We ran HSE06 on InGeO3 (P-31m) and found that its lattice thermal conductivity along a at 300 K by the Boltzmann equation in HSE06 is 22.07 W/(m K), its lattice thermal conductivity along b at 300 K by the Boltzmann equation in HSE06 is 22.07 W/(m K), its lattice thermal conductivity along c at 300 K by the Boltzmann equation in HSE06 is 17.05 W/(m K), its free path beyond which half of the heat is carried at 300 K by the Boltzmann equation in HSE06 is 226.9 nm, its mean lattice thermal conductivity with one isotope of each element at 300 K by the Boltzmann equation in HSE06 is 20.59 W/(m K) and its share of the heat-carrying phonons' scattering that is by four-phonon collisions at 300 K by the Boltzmann equation in HSE06 is 4.7 %.
When Sr2Sn3O8 (P63mc) is calculated with HSE06, the lattice thermal conductivity along a at 300 K by the Boltzmann equation in HSE06 is 5.95 W/(m K), the lattice thermal conductivity along b at 300 K by the Boltzmann equation in HSE06 is 5.95 W/(m K), the lattice thermal conductivity along c at 300 K by the Boltzmann equation in HSE06 is 4.32 W/(m K), the free path beyond which half of the heat is carried at 300 K by the Boltzmann equation in HSE06 is 45.8 nm, the mean lattice thermal conductivity with one isotope of each element at 300 K by the Boltzmann equation in HSE06 is 5.44 W/(m K) and the share of the heat-carrying phonons' scattering that is by four-phonon collisions at 300 K by the Boltzmann equation in HSE06 is 2.9 %.
We ran HSE06 on PtPb2O6 (Pnnm) and found that its lattice thermal conductivity along a at 300 K by the Boltzmann equation in HSE06 is 8.80 W/(m K), its lattice thermal conductivity along b at 300 K by the Boltzmann equation in HSE06 is 21.41 W/(m K), its lattice thermal conductivity along c at 300 K by the Boltzmann equation in HSE06 is 13.62 W/(m K), its free path beyond which half of the heat is carried at 300 K by the Boltzmann equation in HSE06 is 117.3 nm, its mean lattice thermal conductivity with one isotope of each element at 300 K by the Boltzmann equation in HSE06 is 14.66 W/(m K) and its share of the heat-carrying phonons' scattering that is by four-phonon collisions at 300 K by the Boltzmann equation in HSE06 is 5.3 %.
We ran HSE06 on BaHfB2O6 (R-3) and found that its lattice thermal conductivity along a at 300 K by the Boltzmann equation in HSE06 is 3.34 W/(m K), its lattice thermal conductivity along b at 300 K by the Boltzmann equation in HSE06 is 3.34 W/(m K), its lattice thermal conductivity along c at 300 K by the Boltzmann equation in HSE06 is 1.58 W/(m K), its free path beyond which half of the heat is carried at 300 K by the Boltzmann equation in HSE06 is 11.3 nm, its mean lattice thermal conductivity with one isotope of each element at 300 K by the Boltzmann equation in HSE06 is 2.80 W/(m K) and its share of the heat-carrying phonons' scattering that is by four-phonon collisions at 300 K by the Boltzmann equation in HSE06 is 23.3 %.
We ran HSE06 on SrNb2O6 (Pbcn) and found that its lattice thermal conductivity along a at 300 K by the Boltzmann equation in HSE06 is 2.77 W/(m K), its lattice thermal conductivity along b at 300 K by the Boltzmann equation in HSE06 is 2.17 W/(m K), its lattice thermal conductivity along c at 300 K by the Boltzmann equation in HSE06 is 4.79 W/(m K), its free path beyond which half of the heat is carried at 300 K by the Boltzmann equation in HSE06 is 18.4 nm, its mean lattice thermal conductivity with one isotope of each element at 300 K by the Boltzmann equation in HSE06 is 3.27 W/(m K) and its share of the heat-carrying phonons' scattering that is by four-phonon collisions at 300 K by the Boltzmann equation in HSE06 is 6.8 %.